DFT results

crystal	symmetry	method	result
ZrNbRu2	P4/mmm	r2SCAN	avg. Bader vol. (Zr) 12.9 Å^3; avg. Bader vol. (Nb) 13.5 Å^3; avg. Bader vol. (Ru) 19.8 Å^3
Cs2KCrH6	Fm-3m	r2SCAN	formation energy relative to the convex hull 0.0 meV/atom; atomisation energy per atom 2.27 eV per atom; calculated density 3.39 g/cm^3
Sb2Po2Te	R-3m	r2SCAN+rVV10	total magnetic moment per atom 0.0 μ_B/atom
La12In3Sn	P4/mmm	r2SCAN	N(EF) 1.18 per eV per atom